Simulation summary

HSE06 with independent particles, at long wavelengths predicts that Pb2TeS in R-3m (wavelength: 248) has a n(0) (HSE06, IPA) of 3.92 and a HSE06 independent-particle birefringence in the long-wavelength limit of 0.020.